Computed values

crystal	space group	functional	remark	result	experiment
a-Al–Ge–Si–O (26.8 at.% Al, 7.9 at.% Ge, 3 at.% Si and 62.2 at.% O)	-	r2SCAN+rVV10	a learned potential made the glass	density 3.542 g/cm³; Young's modulus 137.664 GPa; mean coordination of the cations 4.632; mean bond length 1.803 Å; formation energy -2.832 eV/atom	-
Ag6SbPTe6	R3m, no. 160	r2SCAN meta-GGA	-	density 6.455 g/cm³; mean distance to the nearest neighbour 2.725 Å; lattice constant a 12.27 Å; lattice constant c 9.265 Å; mean distance from the Te site to its 4 nearest neighbours 2.811 Å	-
ordered ZnSe0.5S0.5	P-4m2, no. 115	r2SCAN meta-GGA	-	density 4.76 g/cm³; energy above competing phases 10 meV/atom; cohesive energy 3.00 eV/atom	-
Co5Si	Pmmn	r2SCAN meta-GGA	-	density 8.25 g/cm³; energy above competing phases 72 meV/atom; cohesive energy 4.80 eV/atom; states at Fermi level 0.67 per eV per atom	-
a-SbTeSe (atomic ratio Sb:Te:Se = 36:31:33)	-	r2SCAN+rVV10	a learned potential made the glass	density 5.54 g/cm³	-
a-GeSeS (atomic ratio Ge:Se:S = 13:57:30)	-	r2SCAN+rVV10	a learned potential made the glass	density 3.584 g/cm³; Young's modulus 11.640 GPa; mean coordination 2.257; mean bond length 2.293 Å; formation energy -0.031 eV/atom	-
SnCdS2	P-3m1	r2SCAN meta-GGA	-	density 5.372 g/cm³; mean distance to the nearest neighbour 2.798 Å; lattice constant a 3.935 Å; lattice constant c 6.806 Å; mean distance from the Cd site to its 12 nearest neighbours 3.257 Å	-
ZrGaO4	C2/m, no. 12	r2SCAN+rVV10	-	density 5.05 g/cm³; energy above competing phases 92 meV/atom; cohesive energy 6.11 eV/atom	-
YC3N5	P21/c, no. 14	r2SCAN meta-GGA	-	density 3.61 g/cm³; energy above competing phases 29 meV/atom; cohesive energy 6.20 eV/atom	-
amorphous Si7Ge5Te61Se27	-	r2SCAN+rVV10	a learned potential made the glass	density 5.03 g/cm³	-
V8MgO20	Pm, no. 6	r2SCAN+rVV10	-	density 3.53 g/cm³; energy above competing phases 45 meV/atom; cohesive energy 5.95 eV/atom; states at Fermi level 0.24 per eV per atom	-
W4TaSiB2	I4/mcm, no. 140	r2SCAN meta-GGA	-	density 15.62 g/cm³; cohesive energy 7.47 eV/atom; states at Fermi level 0.47 per eV per atom	-
PrLiAs	P4/nmm, no. 129	r2SCAN meta-GGA	-	density 5.72 g/cm³; energy above competing phases 1 meV/atom; states at Fermi level 0.37 per eV per atom	-
NbCu	P4/mmm	r2SCAN meta-GGA	-	density 8.790 g/cm³; mean distance to the nearest neighbour 2.750 Å; lattice constant a 2.750 Å; lattice constant c 3.908 Å; mean distance from the Cu site to its 12 nearest neighbours 2.754 Å	-
CuSi2P3	Cc, no. 9	r2SCAN meta-GGA	-	density 3.30 g/cm³; energy above competing phases -100 meV/atom; cohesive energy 4.17 eV/atom	-
GaS	Pnnm	r2SCAN meta-GGA	-	density 3.70 g/cm³; cohesive energy 3.61 eV/atom	GaS (hexagonal (lamellar), P63/mmc): density = 3.86 g/cm³